Computed values

When α-PbGe4O9 is calculated with r²SCAN, the CBM effective mass is 0.84 mₑ.

We ran r²SCAN on BeInAlSe4 (space group I-4) and found that its CBM effective mass is 0.23 mₑ.

When Hg2PbSSe2 (space group P3m1) is calculated with r²SCAN (remark: doubtful: the gap is so narrow that the bands may be inverted), the CBM effective mass is 0.09 mₑ.

We ran r2SCAN+rVV10 on C14H20Br2O2 (space group P21/c) and found that its CBM effective mass is 5.40 mₑ.

We ran r²SCAN on Li2LaAtO6 (space group R-3) and found that its CBM effective mass is 1.30 mₑ.

We ran r2SCAN+U+rVV10 on In2CrSnCl6 (space group P-1) and found that its CBM effective mass is 3.80 mₑ.

When CsAcTa2O7 (space group P4/mmm) is calculated with r²SCAN, the CBM effective mass is 0.57 mₑ.

When CaNbO3 (space group P-1) is calculated with r²SCAN, the CBM effective mass is 3.00 mₑ.

When Tl2Dy2NpS6 (space group C2/m) is calculated with r2SCAN+rVV10, the CBM effective mass is 4.90 mₑ.

When CdMn2GeO6 (space group R3) is calculated with r²SCAN (remark: doubtful), the CBM effective mass is 1.32 mₑ.

We ran r2SCAN+rVV10 on ordered Sr0.5Ca0.5Al2O4 (space group Pm) and found that its CBM effective mass is 1.28 mₑ.

We ran r2SCAN+U+rVV10 on CsFe2PdBr8 (space group P1) and found that its CBM effective mass is 2.10 mₑ.